Within r²SCAN shifted to the HSE06 gap + SOC, BaAu2O2 (I41/amd) is found to have a computed absorption onset relative to the band gap of 0.23 eV, a direct absorption onset at α = 10 μm⁻¹ of 3.17 eV, an α at 589 nm (direct transitions only) of 0.00 per μm and a theoretical maximum power conversion efficiency of a 0.5 μm thick solar cell from direct absorption of 14.6 %.